Mn3 Pb1 (space group Pm-3m) by DFT-PBEsol (remark: not the ground state) -> formation energy 0.51 eV atom⁻¹
Ge3 Si2 Sn3 (space group R3m) by DFT-PBEsol -> formation energy 0.14 eV atom⁻¹
Hg1 Mg4 Se1 Te4 (space group I-4) by DFT-PBEsol -> formation energy -0.76 eV atom⁻¹
Ba2In2O5 (space group P4/mmm) by DFT-PBEsol -> formation energy -2.08 eV atom⁻¹
Cd1 Cr2 O8 Sr1 (space group I-4m2) by WC (remark: doubtful: it includes the strain energy of another functional's geometry) -> formation energy -1.96 eV atom⁻¹
Cr3 Mo1 (space group Cmcm) by DFT-PBEsol -> formation energy 0.07 eV atom⁻¹
C1 Hf3 N3 Zr1 (space group Immm) by RPA@r2SCAN -> formation energy -1.65 eV atom⁻¹
Ag1 F6 Ti1 (space group P-1) by DFT-PBEsol -> formation energy -2.49 eV atom⁻¹
K3NdTm2S6 (space group C2/m) by r2SCAN+rVV10 -> formation energy -2.18 eV atom⁻¹
LaPdTl (space group P-62m) by DFT-r2SCAN -> formation energy -0.75 eV atom⁻¹
As3 Ca4 La2 O2 (space group I4/mmm) by DFT-r2SCAN -> formation energy -2.14 eV atom⁻¹
Fe1 Rh1 Si1 Ti1 (space group F-43m) by DFT-r2SCAN -> formation energy -0.71 eV atom⁻¹
S1 Te1 Zn2 (space group R3m) by DFT-HSE06 -> formation energy -0.72 eV atom⁻¹
Ag8 Au1 La10 Zn1 (space group I4/mmm) by BEEF-vdW (remark: doubtful: it includes the strain energy of another functional's geometry) -> formation energy -0.33 eV atom⁻¹
Al1 Ga1 In2 S1 Se3 (space group Cm) by r2SCAN+D3(BJ) -> formation energy -0.75 eV atom⁻¹
Ge1 Li2 Te4 U1 (space group P2/m) by r2SCAN+rVV10 -> formation energy -0.79 eV atom⁻¹
Al1 Bi1 Ga2 O6 (space group C2/c) by DFT-r2SCAN -> formation energy -2.10 eV atom⁻¹
Mg1 N3 V2 (space group P63/mmc) by DFT-r2SCAN -> formation energy -1.20 eV atom⁻¹
Cd5 S2 Se3 (space group I-4m2) by DFT-HSE06 -> formation energy -0.77 eV atom⁻¹
Ag1 Bi1 Se4 Si1 (space group I-4) by DFT-HSE06 -> formation energy -0.34 eV atom⁻¹
Mn1 O3 Pt1 (space group R-3) by DFT-PBEsol -> formation energy -0.88 eV atom⁻¹
B2 Ge1 Ir5 Y2 (space group P4/mbm) by DFT-r2SCAN -> formation energy -0.74 eV atom⁻¹
Ti4SiC2S (space group P-6m2) by PET-OMat-S (machine-learned potential) -> formation energy -1.04 eV atom⁻¹
MgSc2SiN4 (space group I-42m) by RPA@r2SCAN -> formation energy -1.40 eV atom⁻¹